We ran r2SCAN on GaPtZrLi in F-43m (remark: doubtful) and found that its harmonic mean of the directional hole effective masses is 0.717 m_0.

When the Ge/Cd0.1875Mg0.8125S heterojunction on a (110) Ge substrate is calculated with HSE06 with spin–orbit coupling (remark: this method failed a lab check: barrier for electrons), the conduction band offset ΔEc (positive if lower in Ge) is 0.309 eV.

We ran r2SCAN on YFe in Pnma and found that its principal EFG component Vzz at the Y site is 5.03 ×10²¹ V/m², its EFG asymmetry (Y) is 0.69, its principal EFG component Vzz at the Fe site is 3.37 ×10²¹ V/m² and its EFG asymmetry (Fe) is 0.37.

We ran r2SCAN+rVV10 on Bi2Sr2Se5 in P-3m1 and found that its enthalpy of formation is -1.27 eV/atom.

When CdSbAt in P21/m is calculated with r2SCAN+rVV10, the E_above_hull is 38 meV per atom, the density ρ is 6.30 g/cm³ and the DFT+SOC formation energy is -0.209 eV/atom.

We ran r2SCAN with spin–orbit coupling on positive charge carriers (holes) in BiP3O9 in P21/c and found that its (PF/τ)_max (300 K) is 6.2 ×10¹⁰ W/(m K² s), its (PF/τ)_max (600 K) is 9.3 ×10¹⁰ W/(m K² s) and its (PF/τ)_max (900 K) is 9.6 ×10¹⁰ W/(m K² s).

We ran r2SCAN+rVV10 on TaTe5 in Cmcm and found that its sliding energy barrier is 4.60 meV/Å² and its sliding energy barrier (higher value if there are two interlayer gaps) is 4.60 meV/Å².

We ran r2SCAN on Ir4La2Sb3As in P-4m2 and found that its number of 5d electrons per lanthanum atom in filled states is 2.3, its La 5d-band center vs. EF (occupied states) is -2.70 eV, its number of 4f electrons per lanthanum atom in filled states is 0.2, its La 4f-band center vs. EF (occupied states) is -1.88 eV, its number of 5d electrons per iridium atom in filled states is 8.1 and its Ir 5d-band center vs. EF (occupied states) is -3.08 eV.

When Ba2GeSb4S10 in P42/mbc is calculated with HSE06, the calculated energy band gap is 1.85 eV.

We ran r2SCAN+rVV10 with HSE06 band edges on Br-site Se (Se_Br) in CaBr2·6H2O in P321 and found that its zero-phonon line for electron capture in charge state 0 is 3.13 eV, its structural relaxation energy after a defect of charge 0 captures an electron is 1.22 eV, its average phonon energy for electron capture in charge state 0 is 123 meV, its classical energy barrier to non-radiative electron capture by the defect in charge state 0 is 0.75 eV, its emission maximum assuming radiative electron capture by a center of charge 0 is 1.91 eV and its 300 K emission peak width (FWHM) for capture of a CBM electron by the 0 charge state is 0.92 eV.

We ran r2SCAN on AlTiZrSc in P4/nmm and found that its Sc-3d N(EF) per eV per Sc atom is 0.78, its Zr-4d N(EF) per eV per Zr atom is 0.62, its Ti-3d N(EF) per eV per Ti atom is 0.99 and its Al-3p N(EF) per eV per Al atom is 0.22.

When MnInCrSe3 in Cmcm is calculated with r2SCAN, the free-carrier plasma frequency is 2.50 eV, the Fermi velocity vF (rms) is 5.45 ×10⁵ m/s, the resistivity–mean free path product (ρλ) is 45.5 ×10⁻¹⁶ Ω m², the minimum plasma frequency is 1.67 eV, the maximum plasma frequency is 3.59 eV and the resistivity × MFP along the best axis is 22.6 ×10⁻¹⁶ Ω m².

We ran r2SCAN on Al3Ni2Ti in P-3m1 and found that its product of resistivity and electron mean free path along the c direction is 9.108 10⁻¹⁶ Ω m².

We ran HSE06 on U2BiCs3S9 in P-3m1 and found that its calculated minimum direct band gap is 1.26 eV, its bandgap calculated with spin–orbit coupling (SOC) is 0.74 eV and its calculated lowest direct bandgap including spin-orbit interaction is 0.94 eV.

When zincblende MgTe is calculated with LDA, the highest Gamma-point phonon wavenumber of the calculated cell is 286.7 cm-1.

When Pt4KGe4 in I422 is calculated with r2SCAN, the imaginary part of the interband dielectric function at 3 eV is 16 and the imaginary part of the interband dielectric function at 5 eV is 8.0.

When Li3Na5Br8 in R-3m is calculated with r2SCAN, the average Bader charge of Na is 0.87 e, the average Bader charge of Li is 0.92 e and the average Bader charge of Br is -0.89 e.

When Pm-3m TbHg(100) on I-42m Cu2ZnSiTe4(001) is calculated with r2SCAN+rVV10, the shortest nearest-neighbour distance across the interface is 2.72 Å and the dipole-induced potential shift at the interface is -1.00 eV.

When VLaO4 in P21/c is calculated with LDA (remark: the highest of several in any direction), the longitudinal optical phonon frequency at the Γ point is 949 cm-1.

We ran r2SCAN on Ru3ZrSc2Ge3 in Amm2 and found that its fractional change in magnetic moment per fractional change in volume is 3.37 and its bulk modulus (K) is 168 GPa.

When Ca4Pt3Ag in Pmm2 is calculated with r2SCAN, the free-carrier plasma frequency is 3.68 eV, the Fermi velocity vF (rms) is 6.74 ×10⁵ m/s, the resistivity–mean free path product (ρλ) is 25.8 ×10⁻¹⁶ Ω m², the minimum plasma frequency is 2.86 eV, the maximum plasma frequency is 4.32 eV and the resistivity × MFP along the best axis is 20.2 ×10⁻¹⁶ Ω m².

We ran r2SCAN on Sn2CuMgBa in I-4m2 and found that its principal EFG component Vzz at the Ba site is 3.38 ×10²¹ V/m², its EFG asymmetry (Ba) is 0.00, its magnitude of the Ba quadrupole coupling constant is 19.3 MHz, its frequency of the uppermost Ba NQR line is 9.65 MHz, its principal EFG component Vzz at the Mg site is -0.73 ×10²¹ V/m² and its EFG asymmetry (Mg) is 0.00.

We ran r2SCAN with spin–orbit coupling on BaPtF6 in R-3 and found that its spin-splitting energy ΔE (VB) is 0.00 meV, its spin-splitting coefficient αVB is 0.00 eV Å, its conduction-band spin splitting is 0.00 meV and its k-linear conduction-band spin-splitting coefficient is 0.00 eV Å.

When rocksalt YP is calculated with r2SCAN, the free-carrier plasma frequency is 1.69 eV, the Fermi velocity vF (rms) is 5.79 ×10⁵ m/s and the resistivity–mean free path product (ρλ) is 103 ×10⁻¹⁶ Ω m².

When positive charge carriers (holes) in beta-InSe is calculated with r2SCAN with spin–orbit coupling (remark: The undoped crystal's own electrons and holes change the coefficient by 10 μV/K or more up to 10¹⁸ per cm³ at 900 K, and the second set's often at heavier doping and lower temperature too. Those values hang on the gap, and on giving electrons and holes the same relaxation time. r2SCAN usually makes a gap too narrow. HSE06 gives these bands a gap of 1.18 eV), the thermoelectric power at 900 K and a carrier density of 1e+18 cm⁻³ is 536 μV K⁻¹, the thermoelectric power at 900 K and a carrier density of 1e+19 cm⁻³ is 368 μV K⁻¹ and the thermoelectric power at 900 K and a carrier density of 1e+20 cm⁻³ is 178 μV K⁻¹.

When CoIr2Ge4 in C2/m is calculated with PBEsol, the min. optical phonon freq. at Γ (imag. as negative) is 96.50 cm-1.

We ran r2SCAN+U on CoCu2YBa2O7 in Pmmm and found that its first-neighbor distance r(Co–O) is 1.80 Å, its first-neighbor distance r(Cu–O) is 1.94 Å, its first-neighbor distance r(Y–O) is 2.39 Å and its first-neighbor distance r(Ba–O) is 2.76 Å.

When otavite (CdCO3) is calculated with PBE+D3, the elastic modulus C33 is 97.4 GPa, the elastic modulus C44 is 33.3 GPa and the elastic modulus C66 is 43.0 GPa.

When the (010) face of RuW2HfO8 in Cmm2 (3.4 Å film) is calculated with HSE06, the surface IP is 7.35 eV.

When F on O's site next to a vacancy of O in rutile GeO2 in P42/mnm is calculated with r2SCAN, the (+3/+1) transition level above the valence band is 1.16 eV and the (+1/0) donor level above the valence band is 2.75 eV.

When positive charge carriers (holes) in Sn5CaTe6 in C2/m is calculated with HSE06 with spin–orbit coupling, the thermoelectric power at 900 K and a carrier density of 1e+18 cm⁻³ is 219 μV K⁻¹, the thermoelectric power at 900 K and a carrier density of 1e+19 cm⁻³ is 379 μV K⁻¹, the thermoelectric power at 900 K and a carrier density of 1e+20 cm⁻³ is 225 μV K⁻¹ and the thermoelectric power at 900 K and a carrier density of 1e+21 cm⁻³ is 88 μV K⁻¹.

We ran r2SCAN+rVV10 with HSE06 band edges on a Cmc21 BaZnF4(010)/Fd-3m ZnFe2O4(110) heterostructure and found that its valence band offset ΔEv (positive if lower in ZnFe2O4) is -3.00 eV and its conduction band offset ΔEc (positive if lower in ZnFe2O4) is 1.28 eV.